Simulation summary

Formula	Symmetry	System	Theory	Remark	Result
Y3Mg3IrPt2	P-62m	-	r2SCAN	-	hyperbolic window width 0.00 eV; avg. Im ε_inter for λ from 800 to 2500 nm 38
Nb5Se8	C2/m	-	r²SCAN+rVV10	-	barrier height for layer gliding 2.17 meV/Å^2; sliding energy barrier (higher value if there are two interlayer gaps) 2.17 meV/Å^2
trigonal Pd3P2S8	No. 164	-	r²SCAN+rVV10 and r²SCAN	-	mean LO phonon frequency ωLO 45 meV
orthorhombic VNiO4	No. 63	-	r²SCAN+U	-	cell volume per atom 11 A^3/atom
Bi2Te2S	R3m	at 300 K	r²SCAN+rVV10	-	lattice thermal conductivity 1.2 W/m·K; κ_lat without phonon-isotope scattering 1.2 W/m·K; lattice thermal conductivity at a grain size of 100 nm 0.92 W/m·K; thermal diffusivity of the lattice 0.97 mm²/s; heat capacity at constant volume (Cv) 1.28 MJ/(m³ K); heat-capacity-weighted anharmonic linewidth-to-frequency ratio in percent 4.1
monoclinic CuLaTeS	No. 14	Te antisite on the S site (TeS), optimal growth conditions for forming the defect	r²SCAN with HSE06 band edges	-	defect formation enthalpy with the Fermi energy at midgap 0.61 eV
orthorhombic ordered Sc0.6In0.2Ga0.2N	No. 44	-	PBEsol	doubtful	mean high-frequency relative permittivity 9.525; long-wavelength refractive index n∞ averaged over polarisation directions 3.086
monoclinic CdCu2SiTe2S2	No. 5	-	r2SCAN	-	maximum directional lattice thermal conductivity at 300 K from the Boltzmann transport equation with r2SCAN 3.90 W/m·K